Q: What does r²SCAN+SOC give for WMoRu5Cu (Amm2, orthorhombic)?
A: The unit cell volume (16 atoms) is 220.6 Å³ and the volume per atom is 13.79 Å³.

Q: What does rigid-ion Morse (force field) give for Sn3SiO8 (C2/m, monoclinic)?
A: The volume of the unit cell is 263.8 Å³ and the number of formula units Z is 2.